1. amorphous Si57Sr35Al8 oxynitride with 36% N: r2SCAN+rVV10 (remark: a learned potential made the glass) vibrational specific heat (harmonic, T = 100 K) 0.225 J/(g K), vibrational specific heat (harmonic, T = 150 K) 0.334 J/(g K), vibrational specific heat (harmonic, T = 200 K) 0.423 J/(g K), vibrational specific heat (harmonic, T = 250 K) 0.497 J/(g K), vibrational specific heat (harmonic, T = 300 K) 0.556 J/(g K), vibrational specific heat (harmonic, T = 400 K) 0.643 J/(g K)